Simulation summary

crystal & symmetry & system & method & longest Ta bond length in the first coordination shell [Å] & perpendicular strain ε⊥ along the (001) normal [%] \\
\hline
Co4ZrTaSi4 & Cmmm & +1.6% biaxial strain in the (001) plane & DFT (r2SCAN) & 3.050 & -0.821 \\